Compound	Space group	Case	Theory	Remark	Formation energy with the Fermi level at midgap [eV]
BeTe	F-43m	V(Be), in the growth regime where the defect forms most readily	r²SCAN with HSE06 band edges	further charges may be stable	0.53
CsAgHfTe3	P21/m	Nb(Hf), in the growth regime where the defect forms most readily	r²SCAN+rVV10 with HSE06 band edges	-	0.55